DFT results

compound  symmetry  system  functional  rise of the phonon-limited resistivity with temperature at 300 K in r2SCAN, with any correction for spin-orbit coupling [% per K]
cubic AuInAl  F-43m  spin-orbit: if heavy  Ziman's formula (on r2SCAN's electron-phonon coupling, with PBEsol's spin-orbit correction)  0.360